Simulation summary

| Compound | Symmetry | Case | Theory | Result |
|---|---|---|---|---|
| AgBiMgCl₆ | P-31c | - | r2SCAN+rVV10 | nearest-neighbour bond length d(Mg–Cl) 2.51 Å; nearest-neighbour bond length d(Bi–Cl) 2.72 Å; nearest-neighbour bond length d(Ag–Cl) 2.75 Å |
| Zr₃Ti₃Ge₂As | P-62m | ε_biax = +1% in the (0001) plane | PET-MAD-S 1.6 (machine-learned potential) | lowest zone-center optical phonon frequency (negative if imaginary) 114.6 cm⁻¹ |
| InSnSiN₃ | Pmn2₁ | - | r2SCAN+rVV10 | ΔEf -0.5 eV/atom |
| KNa₂NpO₄ | Fmmm | - | r2SCAN | computed Eg^dir 1.24 eV; computed band-gap energy (incl. SOC) 1.09 eV |
| Ti₃InO | Pm-3m | - | r2SCAN | magnetization 0.49 T; spin polarization of the density of states at the Fermi level 15 % |
| UFeH₆ | C2/m | - | r2SCAN | nearest-neighbour bond length d(Fe–H) 1.55 Å; nearest-neighbour bond length d(U–H) 2.28 Å |
| Cs3Ag2I7 | I4/mmm | - | r2SCAN+rVV10 | volume-normalised absorption cross-section of a small spherical particle in water over 400–700 nm 6.4 μm²/μm³; volume-normalised absorption cross-section of a small spherical particle in water over 700–1350 nm 23 μm²/μm³ |
| MgRhPuO₆ | P-31c | - | r2SCAN | hull distance 66 meV atom⁻¹; cohesive energy (E_coh) 5.16 eV/atom; volumetric mass density 7.43 g/cm^3; ΔEf with SOC -2.176 eV/atom |
| RbGaP | C2/m | - | LDA | computed Eg 0.3 eV |
| IrSn₂ | Fm-3m | - | r2SCAN+rVV10 | ΔEf -0.3 eV/atom |
| Mg5CuZn | P4/mmm | - | r2SCAN | wavelength of the dip in reflectivity 720 nm; reflectivity at the dip 71 % |
| NaSr₂PuO₆ | P2₁/c | - | r2SCAN | magnetization 0.079 T |
| CdC₂H₃PO₃·H₂O | Pmn2₁ | n-type carriers | HSE06 with spin–orbit coupling | peak thermoelectric power factor per relaxation time at room temperature for a thermopower magnitude of 100 μV/K or more 7.6 ×10¹⁰ W/(m K² s) |
| FrAt | Pm-3m | - | PET-MAD-S 1.6 (machine-learned potential) | ΔEf -1.6 eV/atom |
| Zn₂GaV₃O₁₁ | P-1 | - | r2SCAN | V 3d PDOS per atom integrated over occupied states 2.9; occupied V 3d band center relative to the valence band maximum -3.30 eV; O 2p PDOS per atom integrated over occupied states 4.9; occupied O 2p band center relative to the valence band maximum -2.48 eV |
| Pb2In3GaO8 | R-3m | - | MACE-MPA-0+D3(BJ) (machine-learned potential) | volume per atom 15 A^3/atom |